{"compound": "orthorhombic Sr5Zr3F22", "space_group": "P21212", "method": "r2SCAN", "remark": "signs depend on the cell's orientation", "piezoelectric stress coefficient e14 [C/m²]": 0.00, "piezoelectric stress coefficient e25 [C/m²]": -0.10, "piezoelectric stress coefficient e36 [C/m²]": 0.06}
{"compound": "hexagonal lithium iodide", "space_group": "P63mc", "method": "r2SCAN+rVV10 and r2SCAN", "remark": "signs depend on the cell's orientation", "piezoelectric stress coefficient e15 [C/m²]": -0.09, "piezoelectric stress coefficient e31 [C/m²]": -0.11, "piezoelectric stress coefficient e33 [C/m²]": 0.20}